Calculated properties

## C15H9BrN6O8 (P-1)
r²SCAN+rVV10 results
conventional cell volume: 817.4 Å³
number of formula units Z: 2

## gallium antimonate (I4<sub>1</sub>md)
HSEsol results
volume of the conventional unit cell (24 atoms): 251.5 Å³
volume per atom: 10.48 Å³

## stannite CZTS
hybrid DFT (HSE06) results
unit cell volume: 323.0 Å³
number of atoms in the cell: 16

## Ga<sub>4</sub>N<sub>3</sub>As (Cm)
PET-OMat-S (machine-learned potential) results
volume of the unit cell: 229.9 Å³
number of atoms in the cell: 16
volume per atom: 14.37 Å³